Computed values

formula & space group & method & result \\
\hline
Sc$_6$O$_4$N & C2 & OFR2 & volume of the unit cell (22 atoms) 265.4 Å³ \\
CrB$_4$ & Immm & SevenNet-0 (machine-learned potential) & volume of the unit cell (10 atoms) 74.47 Å³ \\
K$_3$RhBr$_6$ & P2$_1$/c & r2SCAN & volume of the unit cell 647.8 Å³; number of atoms in the cell 20 \\
Ta$_3$Cr & P4/mmm & PET-OMat-S (machine-learned potential) & volume of the unit cell (4 atoms) 66.55 Å³ \\
V$_3$PtN & Pm-3m & GAM & volume of the unit cell 60.98 Å³; number of formula units Z 1 \\
Cd$_3$MnFe$_4$Ga$_4$S$_{16}$ & P1 & r2SCAN & volume of the unit cell (28 atoms) 628.0 Å³; volume per atom 22.43 Å³ \\
Fr$_2$KBiH$_2$F$_4$ & I4/mmm & HSE06 & volume of the unit cell (Z = 2) 460.7 Å³; volume per atom 23.03 Å³ \\
NbZr$_4$N$_5$ & Immm & SevenNet-0 (machine-learned potential) & volume of the unit cell 241.8 Å³; number of atoms in the cell 20; volume per atom 12.09 Å³ \\
Fe5Si & P-62m & MACE-MPA-0 (machine-learned potential) & volume of the unit cell (6 atoms) 68.21 Å³ \\
Sr2CaReO6 & P21/c & r2SCAN & volume of the unit cell (Z = 2) 275.2 Å³; volume per atom 13.76 Å³ \\
LaF & F-43m & r2SCAN & volume of the unit cell 197.7 Å³; number of atoms in the cell 8 \\
Mo$_5$Re & C2/m & r2SCAN & volume of the unit cell 186.5 Å³; number of atoms in the cell 12 \\
GaN & P6$_3$/mmc & PBEsol & volume of the unit cell (Z = 2) 38.52 Å³ \\
WS$_2$ & P-3m1 & PBE+D3(BJ) & volume of the unit cell 51.68 Å³; number of formula units Z 1 \\
MgIn8 & I4/mmm & r2SCAN & volume of the unit cell (18 atoms) 459.2 Å³ \\
CrSi & I41md & r2SCAN & volume of the unit cell 101.8 Å³; number of formula units Z 4 \\
Mn$_2$RuAl$_3$ & P4/mmm & PBEsol & volume of the unit cell 76.86 Å³; number of formula units Z 1 \\
Ta3Au & Cmmm & PBEsol & volume of the unit cell 138.8 Å³; number of atoms in the cell 8 \\
AgBiSeCl2 & Cmcm & r2SCAN+rVV10 & volume of the unit cell 499.6 Å³; number of atoms in the cell 20 \\
SrAgCuSi$_2$ & F222 & PBEsol & volume of the unit cell (20 atoms) 364.5 Å³ \\
BAs & P6$_3$/mmc & LDA & volume of the unit cell 70.56 Å³; number of atoms in the cell 4 \\
Sc$_2$SnN & R-3m & PBEsol & volume of the unit cell (hexagonal axes, Z = 3) 198.8 Å³ \\
CuPt-ordered InGaSb$_2$ & - & PET-OMat-S (machine-learned potential) & volume of the unit cell (hexagonal axes) 399.9 Å³; number of formula units Z 3 \\
Hf$_2$Nb$_2$CN$_2$ & Imm2 & r2SCAN & volume of the unit cell 180.0 Å³; number of formula units Z 2 \\